Simulation summary

Within HSE06 hybrid DFT, GaAlAsSb in P3m1 is found to have a computed direct band gap of 0.899 eV.
Within DFT (PBEsol), Fe2PtNi6 in C2/m is found to have an E_f of -0.08 eV per atom.
KEuCu2Te4 in No. 99 was studied in r²SCAN+rVV10, where its principal EFG component V_zz at the K site equals -0.17 ×10²¹ V/m², its η_Q(K) equals 0.00, its K quadrupolar coupling magnitude equals 0.247 MHz, its K NQR frequency ν_NQR (highest line) equals 0.124 MHz, its principal EFG component V_zz at the Eu site equals 0.64 ×10²¹ V/m² and its η_Q(Eu) equals 0.00.
Within r²SCAN+rVV10 with HSE06 band edges, the B3 BeTe(110)/cubic ZnGa2O4(110) heterojunction is found to have a valence band offset ΔE_v (positive if lower in ZnGa2O4) of 3.02 eV and a conduction band offset ΔE_c (positive if lower in ZnGa2O4) of 0.98 eV.
Within DFT (PBEsol), MoPd3 in No. 25 is found to have a VRH Poisson's ratio of 0.358, a longitudinal wave velocity of the polycrystalline aggregate of 5.314 km s⁻¹, a speed of sound (shear waves, polycrystal) of 2.501 km s⁻¹ and a Debye temperature from elastic constants of 342.8 K.
Within HSE06 hybrid DFT, LiSr3NbO6 in No. 167 is found to have a computed direct band gap of 4.89 eV and a computed band gap in the presence of spin-orbit coupling of 4.88 eV.
Within r²SCAN with HSE06 band edges, an O vacancy defect in Na3AgO2 in No. 72 (remark: further charges may be stable) is found to have a zero-phonon energy for electron capture at a centre of charge +1 of 1.43 eV, a Franck-Condon shift d_FC for capture of an electron by a center of charge +1 of 0.40 eV, a mean energy of the phonons coupled to electron capture by a center of charge +1 of 39 meV, a Huang–Rhys factor (lower bound) for electron capture in the +1 charge state of 10.2, a classical electron capture barrier ΔE_b (initial charge +1) of 0.68 eV and a free-to-bound emission peak (radiative electron capture, initial q = +1) of 1.04 eV.
Ti2VO4 in No. 43 was studied in r²SCAN+U, where its V quadrupolar coupling magnitude equals 1.55 MHz and its V NQR frequency ν_NQR (highest line) equals 0.332 MHz.
NdTaSbO in No. 129 was studied in SevenNet-l3i5 (machine-learned potential), where its lowest optical phonon frequency at Γ (imaginary shown as negative) equals 45.81 cm⁻¹.
MgRh2Bi4 in R-3m was studied in r²SCAN+rVV10, where its principal EFG component V_zz at the Mg site equals -2.72 ×10²¹ V/m², its η_Q(Mg) equals 0.00, its Mg quadrupolar coupling magnitude equals 13.1 MHz, its Mg NQR frequency ν_NQR (highest line) equals 3.93 MHz, its principal EFG component V_zz at the Rh site equals 2.18 ×10²¹ V/m² and its η_Q(Rh) equals 0.00.
Ba3InGaGe2 in No. 44 was studied in r2SCAN meta-GGA, where its principal EFG component V_zz at the In site equals -4.72 ×10²¹ V/m², its η_Q(In) equals 0.52, its In quadrupolar coupling magnitude equals 88.2 MHz, its In NQR frequency ν_NQR (highest line) equals 14.4 MHz, its principal EFG component V_zz at the Ga site equals -1.23 ×10²¹ V/m² and its η_Q(Ga) equals 0.33.
Heusler DyAg2In was studied in DFT (PBEsol), where its incompressibility equals 92 GPa.
ZnGa2Se2S2 in C2 was studied in r2SCAN meta-GGA, where its V/N equals 22.4 Å³/atom.
Within r²SCAN+rVV10, Ba3Pd2P3 in Cmcm is found to have a mean Bader effective charge Q_B of Ba of 1.27 e, a mean Bader effective charge Q_B of Pd of -0.48 e and a mean Bader effective charge Q_B of P of -0.95 e.
LaY5Au6 in Cmmm was studied in r2SCAN meta-GGA, where its ε″ (interband, 0.5 eV) equals 65, its ε″ (interband, 0.75 eV) equals 47, its ε″ (interband, 1 eV) equals 32, its ε″ (interband, 1.25 eV) equals 15, its ε″ (interband, 1.5 eV) equals 8.0 and its ε″ (interband, 2 eV) equals 8.1.
Within r²SCAN+rVV10 with HSE06 band edges, the trigonal SrZn2P2(0001)/anosovite-type Ta3N5(023) heterojunction is found to have a valence band offset ΔE_v (positive if lower in Ta3N5) of 1.20 eV and a conduction band offset ΔE_c (positive if lower in Ta3N5) of 0.409 eV.
crystalline TiC on amorphous ZrO2 with 4.5 O/nm² between them was studied in r2SCAN meta-GGA (remark: a learned potential made the glass), where its Φ_m of the separated electrode equals 4.974 eV.
Ba3Pt7Ag2 in No. 166 was studied in r2SCAN meta-GGA, where its lightness in the CIE L*a*b* color space equals 80, its a* equals -1, its b* (CIELAB color) equals 5 and its CIELAB chroma equals 6.
CaZrAs in No. 129 was studied in r2SCAN meta-GGA, where its Zr quadrupolar coupling magnitude equals 11.0 MHz, its Zr NQR frequency ν_NQR (highest line) equals 3.30 MHz, its principal EFG component V_zz at the As site equals 0.36 ×10²¹ V/m², its η_Q(As) equals 0.00, its As quadrupolar coupling magnitude equals 2.69 MHz and its As NQR frequency ν_NQR (highest line) equals 1.35 MHz.
Within HSE06 hybrid DFT, BaMgB2O5 in C2 is found to have a computed direct band gap of 6.522 eV.
Within r²SCAN+rVV10, monoclinic ZrS3(001) deposited on orthorhombic inverse perovskite Sr3SiO(100) is found to have a work of separation of 1.27 J/m2 and a minimum interfacial distance of 2.86 angstrom.
Within r2SCAN meta-GGA, a (110)-oriented surface of ZrPtCuAl in No. 216 (d_slab = 4.5 Å) is found to have a DOS near E_F (about ±0.2 eV) of 0.491 states/eV per atom.
A neutral Sr-on-Ti antisite in Sr2TiPd3As4 in P-4m2 (40-atom cell) was studied in HSEsol, where its DOS near E_F (about ±0.4 eV) equals 0.234 states/eV per atom.
Within r2SCAN meta-GGA, NbW4Mo in P-1 is found to have a DOS near E_F (about ±0.4 eV) of 0.391 states/eV per atom.
dittmarite-type KMnPO4·H2O was studied in r²SCAN+U, where its E_f equals -2.08 eV per atom.
CaTi2C14S4 in No. 2 (double counting: fixed, bands: pbesol, kelvin: 600) was studied in PBEsol+DMFT at 600 K with a fixed double counting, paramagnetic, where its DMFT bandgap E_g in the PM phase equals 0.0 eV, its DMFT mass enhancement equals 1.83, its electronic specific heat coefficient γ per formula unit from dynamical mean-field theory equals 47.1 mJ/(mol K²), its maximum persistent local moment μ_loc (one Cartesian component, paramagnetic DMFT) equals 0.72 Bohr magnetons and its largest instantaneous local magnetic moment along one axis from DMFT equals 1.62 Bohr magnetons.
AgInGeS4 in No. 82 was studied in r2SCAN meta-GGA, where its occupied Ge 4s band centre relative to the VBM equals -9.95 eV, its n(Ge 4p) per atom summed over filled states equals 2.2, its n(S 3p) per atom summed over filled states equals 4.6 and its occupied S 3p band centre relative to the VBM equals -2.54 eV.
Within r²SCAN with HSE06 band edges, an Al-on-Bi antisite defect in Bi3Al5O12 in No. 230 (growth conditions giving the lowest defect formation energy) (remark: further charges may be stable) is found to have a defect formation energy E^f for a mid-gap Fermi level of 2.07 eV.
Within r²SCAN+rVV10, Cs3BP2 in No. 15 is found to have an elastic constant C46 of 1.3 GPa.
GdB12 in No. 225 was studied in r2SCAN meta-GGA, where its principal EFG component V_zz at the B site equals 1.10 ×10²¹ V/m², its η_Q(B) equals 0.91, its B quadrupolar coupling magnitude equals 1.08 MHz and its B NQR frequency ν_NQR (highest line) equals 0.608 MHz.
Within r²SCAN+U, KScNpCl6 in No. 15 is found to have a n(K 3p) per atom summed over filled states of 5.9, an occupied K 3p band centre relative to the VBM of -15.36 eV, a n(Sc 3d) per atom summed over filled states of 1.5, an occupied Sc 3d band centre relative to the VBM of -3.43 eV, a n(Np 6d) per atom summed over filled states of 1.3 and an occupied Np 6d band centre relative to the VBM of -5.69 eV.
Within r²SCAN+U, K2BaPu3O12 in No. 2 is found to have a saturation magnetisation μ_0M_s of 0.074 T.